First-principles data

hexagonal WN$_{2}$ (tungsten nitride) (P$\bar{6}$m2) by r²SCAN => unit cell volume (Z = 1) 28.73 Å³, volume per atom 9.577 Å³
rhombohedral LuGa$_{2}$AlO$_{6}$ (lutetium gallium aluminum oxide) (R3) by GGA-PBEsol => unit cell volume (hexagonal axes) 305.8 Å³, number of formula units Z 3
tetragonal La$_{4}$Ni$_{4}$Fe$_{3}$RuAl$_{8}$ (I$\bar{4}$2m) by GGA-PBEsol => unit cell volume 694.9 Å³, number of atoms in the cell 40
monoclinic InSiS$_{3}$ (C2/m) by rev-vdW-DF2 => unit cell volume 440.2 Å³, number of atoms in the cell 20
orthorhombic GaSbTe$_{3}$ (Immm) by SevenNet-l3i5 (machine-learned potential) => unit cell volume (Z = 4) 606.2 Å³
monoclinic KSeS$_{7}$ (Cm) by HSE06+D3(BJ) => unit cell volume 459.7 Å³, number of formula units Z 2, volume per atom 25.54 Å³
tetragonal intermetallic Mg$_{2}$RhAu (P4/mmm) by LDA => unit cell volume 60.64 Å³, number of formula units Z 1
Zn2CdHgTe2Se2 (C2) by SevenNet-0+D3(BJ) (machine-learned potential) => unit cell volume 456.1 Å³, number of formula units Z 2, volume per atom 28.51 Å³